DFT results

- Ge0.3125Si0.6875/Ge0.625Si0.375 heterojunction grown on Si(110): HSE06 + spin-orbit coupling ΔE_c (Ge0.625Si0.375 relative to Ge0.3125Si0.6875) 0.0637 eV, ΔE_v (Ge0.3125Si0.6875 relative to Ge0.625Si0.375) -0.336 eV, calculated bandgap of Ge0.3125Si0.6875 0.848 eV, calculated bandgap of Ge0.625Si0.375 0.575 eV
- NaSbO3/PbTiO3 heterojunction grown on CaTiO3(001): a dielectric-dependent hybrid + spin-orbit coupling (remark: this method failed a lab check: barrier for electrons) ΔE_c (PbTiO3 relative to NaSbO3) 0.654 eV
- Al0.4375Ga0.5625As/Al0.0625Ga0.9375As0.8125P0.1875 on GaAs(001): HSE06 + spin-orbit coupling ΔE_c (Al0.0625Ga0.9375As0.8125P0.1875 relative to Al0.4375Ga0.5625As) -0.227 eV, ΔE_v (Al0.4375Ga0.5625As relative to Al0.0625Ga0.9375As0.8125P0.1875) -0.164 eV, calculated bandgap of Al0.4375Ga0.5625As 1.916 eV, calculated bandgap of Al0.0625Ga0.9375As0.8125P0.1875 1.525 eV
- Ga0.875Al0.125As/Ga0.375In0.625P heterojunction grown on Ga0.375In0.625P(001): HSE06 + spin-orbit coupling ΔE_c (Ga0.375In0.625P relative to Ga0.875Al0.125As) 0.003 eV, ΔE_v (Ga0.875Al0.125As relative to Ga0.375In0.625P) 0.425 eV, calculated bandgap of Ga0.875Al0.125As 1.287 eV, calculated bandgap of Ga0.375In0.625P 1.714 eV
- Al0.875Ga0.125As0.3125Sb0.6875/In0.25Al0.625Ga0.125As heterojunction grown on InP(110): HSE06 + spin-orbit coupling ΔE_c (In0.25Al0.625Ga0.125As relative to Al0.875Ga0.125As0.3125Sb0.6875) -0.235 eV, ΔE_v (Al0.875Ga0.125As0.3125Sb0.6875 relative to In0.25Al0.625Ga0.125As) 0.551 eV, calculated bandgap of Al0.875Ga0.125As0.3125Sb0.6875 1.157 eV, calculated bandgap of In0.25Al0.625Ga0.125As 1.473 eV
- GaSb0.6875As0.3125/Al0.125In0.875As heterojunction grown on InP(110): HSE06 + spin-orbit coupling ΔE_c (Al0.125In0.875As relative to GaSb0.6875As0.3125) -0.559 eV, ΔE_v (GaSb0.6875As0.3125 relative to Al0.125In0.875As) 0.491 eV, calculated bandgap of GaSb0.6875As0.3125 0.693 eV, calculated bandgap of Al0.125In0.875As 0.625 eV
- Cd0.875Hg0.125Te/Cd0.3125Hg0.6875Te heterojunction grown on CdTe(110): HSE06 + spin-orbit coupling ΔE_c (Cd0.3125Hg0.6875Te relative to Cd0.875Hg0.125Te) -0.638 eV, ΔE_v (Cd0.875Hg0.125Te relative to Cd0.3125Hg0.6875Te) -0.269 eV, calculated bandgap of Cd0.875Hg0.125Te 1.013 eV, calculated bandgap of Cd0.3125Hg0.6875Te 0.107 eV
- AlP/Ga0.75In0.25P heterojunction grown on GaP(001): HSE06 + spin-orbit coupling ΔE_c (Ga0.75In0.25P relative to AlP) 0.516 eV, ΔE_v (AlP relative to Ga0.75In0.25P) -0.698 eV, calculated bandgap of AlP 2.204 eV, calculated bandgap of Ga0.75In0.25P 2.022 eV
- In0.25Ga0.75As0.3125Sb0.6875/InAs heterojunction grown on InAs(001): HSE06 + spin-orbit coupling ΔE_c (InAs relative to In0.25Ga0.75As0.3125Sb0.6875) -0.522 eV, ΔE_v (In0.25Ga0.75As0.3125Sb0.6875 relative to InAs) 0.486 eV, calculated bandgap of In0.25Ga0.75As0.3125Sb0.6875 0.336 eV, calculated bandgap of InAs 0.300 eV
- InP/Ga0.1875In0.8125P heterojunction grown on InP(001): HSE06 + spin-orbit coupling ΔE_c (Ga0.1875In0.8125P relative to InP) 0.055 eV, ΔE_v (InP relative to Ga0.1875In0.8125P) -0.071 eV, calculated bandgap of InP 1.384 eV, calculated bandgap of Ga0.1875In0.8125P 1.368 eV
- Mg0.125Zn0.875Se/ZnSe heterojunction grown on GaAs(110): HSE06 + spin-orbit coupling ΔE_c (ZnSe relative to Mg0.125Zn0.875Se) -0.030 eV, ΔE_v (Mg0.125Zn0.875Se relative to ZnSe) -0.077 eV, calculated bandgap of Mg0.125Zn0.875Se 2.425 eV, calculated bandgap of ZnSe 2.318 eV
- AlP0.4375As0.5625/AlP0.8125As0.1875 heterojunction grown on Al0.125Ga0.875P(001): HSE06 + spin-orbit coupling ΔE_c (AlP0.8125As0.1875 relative to AlP0.4375As0.5625) -0.058 eV, ΔE_v (AlP0.4375As0.5625 relative to AlP0.8125As0.1875) 0.282 eV, calculated bandgap of AlP0.4375As0.5625 1.813 eV, calculated bandgap of AlP0.8125As0.1875 2.037 eV